Calculated properties

At the hybrid DFT (HSE06) level, the (10-10) face of rhombohedral MgPb3S2Se2 (R-3m) (3.6 Å thick) shows a mean distance to the nearest neighbour of 2.619 Å, a distance between the film's outermost nuclei of 3.660 Å and a shortest distance between two atoms of 2.285 Å. According to PET-OMat-S (machine-learned potential), Ca3FeCu2O6 (C2/m) has a lowest optical phonon at the zone centre (negative if imaginary) of 115.3 cm⁻¹. According to r²SCAN+rVV10, a-HfO2–La2O3 (92.5 mol% HfO2, 7.5 mol% La2O3) (remark: a learned potential made the glass) has a harmonic heat capacity (500 K) of 0.322 J/(g K) and a harmonic heat capacity (600 K) of 0.332 J/(g K). According to HSE06+SOC, orthorhombic palladium disulfide (Pbca) has a undoped conductivity over relaxation time (a, 600 K) of 0.0015 ×10¹⁸ per Ω m s, a undoped conductivity over relaxation time (a, 900 K) of 0.044 ×10¹⁸ per Ω m s, a undoped conductivity over relaxation time (b, 600 K) of 0.0026 ×10¹⁸ per Ω m s, a undoped conductivity over relaxation time (b, 900 K) of 0.073 ×10¹⁸ per Ω m s, a undoped conductivity over relaxation time (c, 600 K) of 0.0029 ×10¹⁸ per Ω m s and a undoped conductivity over relaxation time (c, 900 K) of 0.081 ×10¹⁸ per Ω m s. At the DFT (r2SCAN) level, orthorhombic InS3Sc (Fddd) shows a bulk modulus of 53 GPa. According to r²SCAN and r²SCAN+rVV10, orthorhombic Ba2GeS4 (Pnma) has a highest polar longitudinal frequency of 441 cm-1. At the PET-OMAD-S (machine-learned potential) level, a neutral Zn-on-Ga antisite defect (site 1 of 5) in tetragonal Ca2Ga7Zn (P-4m2) (30-atom host supercell, chemical potentials taken from the elemental phases) shows a formation energy of 0.0 eV. According to PET-OMat-S (machine-learned potential), IrNiGeSi (Pmn21) (remark: without LO-TO splitting) has a highest zone-center phonon frequency of 428 cm⁻¹. At the DFT (r2SCAN) level, a neutral vacancy on the Cu sublattice in monoclinic Au2CuTi3 (P2_1/m) shows a change of the net moment by a vacancy of 0.71 μB. At the DFT (r2SCAN) level, tetragonal GeMg2P4Sn (I-4) (remark: signs depend on the cell's orientation) shows an electrons' part of the Pockels coefficient (r63) of -3.62 pm/V, an electrons' part of the Pockels coefficient (r41) of -3.36 pm/V, an electrons' part of the Pockels coefficient (r51) of 0.46 pm/V and an electrons' part of the Pockels coefficient (r13) of 0.49 pm/V. According to r²SCAN+U, melilite-type Ba2Ge2MnO7 (calculated at 300 K) has a frequency below which heat is carried in 100 nm grains (50%) of 47 cm-1 and a frequency below which heat is carried in 100 nm grains (90%) of 302 cm-1. At the r²SCAN+rVV10 level, cubic BaO(100) on a cubic CsAu(100) substrate shows a work of separation of 0.32 J/m², a shortest distance across of 2.82 Å and an interface dipole of -1.13 eV.